Calculated properties

According to r²SCAN-L, ScRu₂P₂ (I4/mmm) has a unit cell volume (10 atoms) of 148.4 Å³.
According to r²SCAN+rVV10, C₁₀H₁₆N₂O₃S₄ (C2/c) has a unit cell volume (140 atoms) of 1414 Å³.
At the DFT (r2SCAN) level, Ag3ZrF7 (Cm) shows a unit-cell volume of 319.7 Å³ and a number of atoms in the cell of 22.
According to DFT (r2SCAN), LiAlGeS₄ (I4̄) has a cell volume V of 300.7 Å³ and a number of atoms in the cell of 14.
According to rSCAN, potassium hexaiodoplatinate (P4/mnc) has a unit cell volume (Z = 2) of 699.9 Å³.
At the LAK level, L12 Pd3Pt (Pm-3m) shows a cell volume of 64.66 Å³, a number of atoms in the cell of 4 and a volume per atom of 16.17 Å³.
At the Stillinger-Weber (force field) level, Cd3ZnS4 (P-43m) shows a conventional cell volume (8 atoms) of 188.3 Å³.
According to r²SCAN+rVV10, Tl₂C₁₅F₂ (P1) has a volume of the conventional unit cell of 449.9 Å³ and a number of atoms in the cell of 38.
At the DFT (r2SCAN) level, TlAgAl2F8 (I4/mmm) shows a unit cell volume of 319.7 Å³, a number of formula units Z of 2 and a volume per atom of 13.32 Å³.
At the DFT (PBEsol) level, Co₄Pt₃ (Imm2) shows a volume of the unit cell of 176.5 Å³ and a number of formula units Z of 2.
At the DFT (r2SCAN) level, ZrCu₇Ga₅ (Imm2) shows a conventional cell volume (Z = 2) of 353.6 Å³.
At the DFT (PBEsol) level, Ga7AlSb8 (Pmm2) shows a volume of the unit cell of 458.2 Å³ and a number of atoms in the cell of 16.
According to DFT (r2SCAN), IrGa (P2₁/c) has a unit-cell volume of 113.7 Å³ and a number of formula units Z of 4.
At the HISS level, TiPtHg (P4/nmm) shows a volume of the conventional unit cell of 105.8 Å³ and a number of formula units Z of 2.
At the DFT-LDA level, CaF2-type PtGa₂ shows a unit cell volume (12 atoms) of 203.9 Å³ and a volume per atom of 16.99 Å³.
At the DFT (PBEsol) level, Sc2MoMn (P4mm) shows a unit cell volume (4 atoms) of 69.56 Å³.
According to r²SCAN+rVV10, Ti3Pt2NiSi3 (P3m1) has a cell volume V (9 atoms) of 143.0 Å³.
At the r²SCANh level, ilmenite-type calcium stannate shows a unit-cell volume (hexagonal axes) of 398.1 Å³ and a number of atoms in the cell of 30.
At the rev-vdW-DF2 level, Zr2Sn3S4Se6 (P3m1) shows a conventional cell volume of 376.6 Å³, a number of formula units Z of 1 and a volume per atom of 25.10 Å³.
According to DFT (PBEsol), Be2HgZnSeTe3 (Pmm2) has a unit cell volume (8 atoms) of 199.8 Å³.
At the PET-OMat-S (machine-learned potential) level, MoPt12 (Im-3) shows a cell volume V (Z = 2) of 419.0 Å³.
According to CHGNet 0.3.0 (machine-learned potential), MgCoO₂ (P3m1) (remark: not the ground state) has a cell volume of 98.12 Å³ and a number of atoms in the cell of 8.
According to DFT (r2SCAN), ordered Cs₀.₅Na₀.₅H (P4/mmm) has a conventional cell volume (4 atoms) of 95.92 Å³.
At the DFT (PBEsol) level, Zr2CSi (Pmn21) shows a conventional cell volume (Z = 2) of 120.1 Å³.
At the DFT (r2SCAN) level, Ba2AuP (R3m) shows a conventional cell volume (hexagonal axes) of 441.3 Å³ and a number of formula units Z of 3.
At the r²SCAN+rVV10 level, C₁₃H₁₄O₃S₂ (P2₁) shows a unit-cell volume (Z = 2) of 640.6 Å³ and a volume per atom of 10.01 Å³.
According to LAK, NbTiC2 (R-3m) has a unit cell volume (hexagonal axes) of 132.6 Å³ and a number of atoms in the cell of 12.
According to r²SCAN+U, copper germanate (P2₁/c) has a volume of the unit cell (20 atoms) of 204.6 Å³.
According to DFT (PBE), BaReO₃ (P6₃/mmc) has a conventional cell volume of 155.2 Å³, a number of atoms in the cell of 10 and a volume per atom of 15.52 Å³.
At the hybrid DFT (HSE06) level, Mg₁₄CdZnO₁₆ (P4/mmm) shows a unit cell volume of 307.5 Å³, a number of formula units Z of 1 and a volume per atom of 9.610 Å³.
At the SCAN level, ytterbium telluride (Fm3̄m) shows a unit-cell volume of 242.3 Å³ and a number of atoms in the cell of 8.
According to hybrid DFT (HSE06), Ni₂Ga₂Sn (P3̄m1) has a volume of the conventional unit cell (5 atoms) of 75.91 Å³.